Cs2N2O5 (Ima2) was studied in r²SCAN shifted to the HSE06 gap, where its real part of the refractive index for E ∥ a at 589 nm equals 1.60, its index of refraction for b-polarized light (589 nm) equals 1.68 and its refractive index along the c axis at 589 nm equals 1.54. lead indium thorium telluride (PbIn2ThTe4) (P2/m) was studied in r²SCAN+rVV10, where its Th 6d electron count per atom (filled states) equals 2.4, its Th 5f electron count per atom (filled states) equals 0.6, its normalized first moment of the occupied Th 5f projected density of states about the VBM equals -2.08 eV, its Te 5s electron count per atom (filled states) equals 1.7, its normalized first moment of the occupied Te 5s projected density of states about the VBM equals -11.40 eV and its Te 5p electron count per atom (filled states) equals 4.4. Na2Zn3(SeO3)4 (C2/c) was studied in B3LYP, where its formation enthalpy equals -1.28 eV/atom. Within DFT-PBEsol, tetragonal HfO3Sr (I4/mcm) (+4.5% equibiaxial strain in (100)) is found to have a lowest Γ-point phonon frequency excluding acoustic modes (imaginary reported as negative) of -59.26 cm⁻¹, a ⟨ε_∞⟩ of 4.507 and an orientationally averaged refractive index in the long-wavelength limit of 2.123. Within r²SCAN+rVV10, Ac6CdSi2S14 (P3) is found to have a S 3p electron count per atom (filled states) of 4.7 and a normalized first moment of the occupied S 3p projected density of states about the VBM of -1.90 eV. bismuth titanium oxide (Bi2TiO5) (Cmc21) was studied in a fit to the RPA's screening (on r²SCAN's bands), where its reciprocal screening length equals 1.31 Å⁻¹. Within Stillinger-Weber (force field), a (11-20)-oriented Cd3SSe4Zn2 surface (R3m) (8.3 Å thick film) is found to have a surface energy σ of 0.84 J m⁻². Within DFT-HSE06, a (010) slab of lanthanum silver fluoride (La2AgF8) (C2/m) (F termination above La, from the bulk band edges) is found to have a CBM depth below vacuum of 5.23 eV. scandium tungsten boride (ScW3B4) (Pmm2) was studied in DFT-r2SCAN, where its average Bader charge of Sc equals 1.51 e, its average Bader charge of W equals 0.68 e and its average Bader charge of B equals -0.89 e. ordered Ag2Te0.5Se0.5 (C2/c) was studied in DFT-r2SCAN, where its optical dielectric constant (real part, 633 nm) equals 12 and its imaginary dielectric function ε_2(633 nm) equals 9.4. Tl3AsSe3 (R3m) was studied in r²SCAN+rVV10, where its G equals 8 GPa and its Young's modulus of elasticity equals 21 GPa. A (111) slab of Yb-Ag compound YbAg (Pm-3m) (half a plane of Ag termination above Yb) was studied in DFT-r2SCAN, where its surface energy σ equals 0.90 J m⁻².